DFT results

Compound, Symmetry, System, Theory, Result
Ba2FeO3F, P4/nmm, at 600 K, r2SCAN+U, percentage ratio of third-order to harmonic forces under classical thermal sampling 25; % of heat-carrying phonon scattering from 4ph processes 12; wave-like tunneling share of κL in percent 18
MnSn2O6, P42/mnm, at 600 K, r2SCAN+U, percentage ratio of third-order to harmonic forces under classical thermal sampling 19; % of heat-carrying phonon scattering from 4ph processes 7; wave-like tunneling share of κL in percent 4
Ca2RhTiO6, P21/c, at 300 K, DFT-r2SCAN, percentage ratio of third-order to harmonic forces under classical thermal sampling 16; % of heat-carrying phonon scattering from 4ph processes 7; wave-like tunneling share of κL in percent 10
LaEr3S6, P21/m, at 600 K, DFT-r2SCAN, percentage ratio of third-order to harmonic forces under classical thermal sampling 24; % of heat-carrying phonon scattering from 4ph processes 8; wave-like tunneling share of κL in percent 15
BiSiTe3, R-3, at 600 K, r2SCAN+rVV10, percentage ratio of third-order to harmonic forces under classical thermal sampling 26; % of heat-carrying phonon scattering from 4ph processes 14; wave-like tunneling share of κL in percent 11
orthorhombic PtGe, -, at 300 K, DFT-r2SCAN, percentage ratio of third-order to harmonic forces under classical thermal sampling 20; % of heat-carrying phonon scattering from 4ph processes 12; wave-like tunneling share of κL in percent 4
MgSb2O6, P42/mnm, at 300 K, DFT-r2SCAN, percentage ratio of third-order to harmonic forces under classical thermal sampling 13; % of heat-carrying phonon scattering from 4ph processes 3; wave-like tunneling share of κL in percent 1
Ga-jadeite (NaGaSi2O6), -, at 300 K, DFT-r2SCAN, percentage ratio of third-order to harmonic forces under classical thermal sampling 13; % of heat-carrying phonon scattering from 4ph processes 10; wave-like tunneling share of κL in percent 8
BiSbTe3, P21/m, at 300 K, r2SCAN+rVV10, percentage ratio of third-order to harmonic forces under classical thermal sampling 22; % of heat-carrying phonon scattering from 4ph processes 9; wave-like tunneling share of κL in percent 20
BaN, C2/m, at 300 K, r2SCAN+rVV10, percentage ratio of third-order to harmonic forces under classical thermal sampling 22; wave-like tunneling share of κL in percent 9
Na2GeO3, Cmc21, at 300 K, DFT-r2SCAN, percentage ratio of third-order to harmonic forces under classical thermal sampling 18; % of heat-carrying phonon scattering from 4ph processes 10; wave-like tunneling share of κL in percent 8
BeSnAsP, I212121, at 300 K, DFT-r2SCAN, percentage ratio of third-order to harmonic forces under classical thermal sampling 16; % of heat-carrying phonon scattering from 4ph processes 6; wave-like tunneling share of κL in percent 0.00
LaCoSeO6, P312, at 300 K, r2SCAN+U, percentage ratio of third-order to harmonic forces under classical thermal sampling 12; % of heat-carrying phonon scattering from 4ph processes 4; wave-like tunneling share of κL in percent 2
beta-Si3N4, P63/m, at 300 K, DFT-r2SCAN, percentage ratio of third-order to harmonic forces under classical thermal sampling 11; % of heat-carrying phonon scattering from 4ph processes 2; wave-like tunneling share of κL in percent 0.00
SrBe2N2, I4/mcm, at 600 K, DFT-r2SCAN, percentage ratio of third-order to harmonic forces under classical thermal sampling 20; % of heat-carrying phonon scattering from 4ph processes 14; wave-like tunneling share of κL in percent 6
SrCaCuO3, C2/m, at 300 K, DFT-r2SCAN, percentage ratio of third-order to harmonic forces under classical thermal sampling 17; % of heat-carrying phonon scattering from 4ph processes 5; wave-like tunneling share of κL in percent 6